Calculations on monoclinic K2ZnZrSeS3 (Cm) with DFT-r2SCAN yield a conventional cell volume of 388.8 Å³ and a number of atoms in the cell of 16.
With PET-OMat-S (machine-learned potential), we obtain for Nd2CoO4 (Fmmm) (remark: not the ground state) a unit-cell volume of 360.6 Å³ and a number of formula units Z of 4.
Calculations on monoclinic LiBaV2Si4O12 (C2/m) with r2SCAN+U yield a cell volume of 451.2 Å³ and a number of formula units Z of 2.
Calculations on Co3RhSb8 (P1) with DFT-PBEsol yield a volume of the conventional unit cell (12 atoms) of 241.1 Å³.
Calculations on monoclinic CoPt3GeSi3 (Pm) with DFT-PBEsol yield a unit cell volume of 114.5 Å³, a number of formula units Z of 1 and a volume per atom of 14.32 Å³.
With DFT-r2SCAN, we obtain for CuGe2 (Cmcm) a volume of the unit cell (12 atoms) of 227.5 Å³.
Calculations on rhombohedral CsLuO2 (R-3m) with DFT-r2SCAN yield a cell volume (hexagonal axes) of 212.2 Å³, a number of atoms in the cell of 12 and a volume per atom of 17.68 Å³.
With r2SCAN+rVV10, we obtain for tetragonal Hf2Au3Cu (P4mm) a unit cell volume (Z = 1) of 104.0 Å³.
Calculations on orthorhombic Pb2ZrHfO6 (Pmm2) with DFT-PBE yield a unit cell volume of 146.3 Å³ and a number of formula units Z of 1.
Calculations on triclinic Li5Bi2Fe3O10 (P1) with r2SCAN+U yield a unit cell volume (40 atoms) of 443.6 Å³.
Calculations on Sc3TiNb3N8 (R-3m) with DFT-r2SCAN yield a unit-cell volume (hexagonal axes) of 505.8 Å³ and a number of formula units Z of 3.
With DFT-r2SCAN, we obtain for orthorhombic Ca3Rh2P3 (Cmcm) a unit cell volume (32 atoms) of 613.4 Å³ and a volume per atom of 19.17 Å³.
With DFT-r2SCAN, we obtain for cubic CuIn3O6 (Ia-3) a volume of the conventional unit cell of 981.6 Å³ and a number of atoms in the cell of 80.
Calculations on triclinic Sc6V24C25 (P1) with DFT-r2SCAN yield a unit cell volume of 571.5 Å³, a number of atoms in the cell of 55 and a volume per atom of 10.39 Å³.
With vdW-DF-cx, we obtain for tetragonal Mo2Ag2Cu (I4mm) a volume of the conventional unit cell of 150.9 Å³, a number of atoms in the cell of 10 and a volume per atom of 15.09 Å³.
With DFT-PBE, we obtain for triclinic CsRbLu2Se4 (P1) a unit cell volume of 742.2 Å³ and a number of atoms in the cell of 24.